DFT results

With r2SCAN meta-GGA, we obtain for Ba2Ta2TeO10 in Pbca, orthorhombic (at 600 K) a lattice thermal conductivity along the a axis of 1.8 W/(m K), a lattice thermal conductivity along [010] of 0.98 W/(m K) and a phonon thermal conductivity parallel to c of 1.5 W/(m K).
Calculations on TlCoPaS3 in Cmcm, orthorhombic with r2SCAN meta-GGA yield a magnetic moment on the cobalt atom of 1.71 μB and a magnetic moment on the protactinium atom of -0.55 μB.